Calculated properties

Formula  Symmetry  Method  Result
BiScS3  R3c  r2SCAN+rVV10  cell volume V (hexagonal axes) 710.1 Å³; number of atoms in the cell 30
ScWO4  Cmmm  HSE  unit cell volume 137.9 Å³; number of formula units Z 2
Sn7Si  P-43m  LDA  conventional cell volume 257.7 Å³; number of formula units Z 1; volume per atom 32.21 Å³
AgI7Br2  C2  r2SCAN+rVV10  unit cell volume 732.0 Å³; number of formula units Z 2